Calculated properties

## Mg5AgZn2 (space group I4/mcm)
r2SCAN results
E above hull: 47 meV/atom
E$_{coh}$ per atom: 1.88 eV per atom
density of states at the Fermi level: 0.26 per eV per atom
band value of the electronic specific heat coefficient: 4.96 mJ/(mol K²)
ρ: 3.85 g/cc

## Ag$_{3}$O (silver oxide) (space group P$\bar{3}$1m, trigonal)
r2SCAN results
E above hull: 0.0 meV/atom
E$_{coh}$ per atom: 2.99 eV per atom
density of states at the Fermi level: 0.14 per eV per atom
band value of the electronic specific heat coefficient: 1.28 mJ/(mol K²)
ρ: 9.25 g/cc